Crystal  Symmetry  Theory  Remark  Result
amorphous Si₀.₇Y₀.₃O₁.₃₅N₀.₃₄ on a GaN substrate  -  r²SCAN with hybrid band edges  a learned potential made the glass  hole barrier 0.472 eV
O8 Se1 Te3  Pm  rVV10  -  hole mass (harmonic mean over directions) 1.738 m_e; highest zone-centre vibration of the computed cell 784.8 cm⁻¹